1. Mg3Pd12Te (No. 123): r2SCAN V_zz at the Te nucleus 8.31 ×10²¹ V/m², asymmetry parameter of the electric field gradient at Te 0.00
2. NaAg2RhCl8 (No. 2): r²SCAN+rVV10 average net Bader charge per Na atom 0.88 e, average net Bader charge per Ag atom 0.82 e, average net Bader charge per Rh atom 1.03 e, average net Bader charge per Cl atom -0.44 e
3. Mg4NiBi (Immm): r2SCAN product of resistivity and electron mean free path along the least favourable axis 26.4 ×10⁻¹⁶ Ω m²
4. ErPtGe2 (Immm): r2SCAN free-carrier plasma energy without interband screening 3.48 eV, minimum principal-axis bare plasma energy ħω_p,min 2.44 eV, lowest plasmon energy 17.36 eV, fraction of incident sunlight absorbed by an opaque specimen 49 %, luminous transmittance of a 10 nm thick film 24 %, hyperbolic bandwidth 0.00 eV
5. FrRb(O2)2 (No. 12): r2SCAN O–O nearest-neighbor distance 1.33 Å, minimum Rb–O interatomic distance 2.88 Å, minimum Fr–O interatomic distance 3.05 Å
6. α-NiS, N at an interstitial site: r2SCAN change in cell volume induced by one extra nitrogen atom 9.3 Å^3, M_tot(host cell + one N atom) − M_tot(host cell) 0.93 Bohr magnetons
7. MnNi2Zn (No. 225): r2SCAN volume-specific absorption cross-section σ_abs/V of a small sphere in H₂O (400–700 nm) 20 μm²/μm³, volume-specific absorption cross-section σ_abs/V of a small sphere in H₂O (700–1350 nm) 6.7 μm²/μm³
8. TiTa2Ir9 (P4/mmm): r2SCAN plasma frequency 5.07 eV, RMS Fermi velocity 5.77 ×10⁵ m/s, bulk resistivity × electron mean free path 12.2 ×10⁻¹⁶ Ω m², min. plasma freq. 4.73 eV, max. plasma freq. 5.24 eV, product of resistivity and electron mean free path along the most favourable axis 11.5 ×10⁻¹⁶ Ω m²
9. KCuTeSe3 (No. 11): r²SCAN+rVV10 interband transition threshold 0.65 eV, fraction of incident sunlight absorbed by an opaque specimen 61 %, luminous transmittance of a 10 nm thick film 29 %, hyperbolic bandwidth 0.08 eV, interband ε_2 averaged over 800–2500 nm 3.6
10. cubic CdO2, p-type conduction: HSE06 + SOC Seebeck coefficient at 300 K and a carrier concentration of 1e+18 cm⁻³ 615 μV/K, Seebeck coefficient at 300 K and a carrier concentration of 1e+19 cm⁻³ 418 μV/K, Seebeck coefficient at 300 K and a carrier concentration of 1e+20 cm⁻³ 228 μV/K, Seebeck coefficient at 300 K and a carrier concentration of 1e+21 cm⁻³ 88 μV/K
11. Ca3GaAlSi2 (No. 44): r2SCAN V_zz at the Ga nucleus -3.52 ×10²¹ V/m², asymmetry parameter of the electric field gradient at Ga 0.78, absolute value of eQV_zz/h at the gallium nucleus 14.6 MHz, highest ν_NQR(Ga) 7.99 MHz, V_zz at the Al nucleus 1.48 ×10²¹ V/m², asymmetry parameter of the electric field gradient at Al 0.57
12. NiTiVS4 (Imma): r2SCAN V/N 17.1 Å³/atom
13. Hf5Sn3N (P63/mcm): r2SCAN DOS at E_F with SOC 0.41 per eV per atom
14. interface between ErPt3 and Ge(111): r²SCAN with HSE06 band edges (remark: this method failed its lab check; 4f levels left out) Φ_Bn 0.68 eV, Φ_Bp -0.03 eV
15. Li2LaBiSe4 (No. 10): SOGGA orientationally averaged electronic relative permittivity ε_r,∞ 9.204, direction-averaged n(0) 3.034
16. Hf3AlN(001)/cubic CdSe(110) junction: r²SCAN+rVV10 minimum distance across the interface d_min 2.64 Å, interface dipole Δ -0.93 eV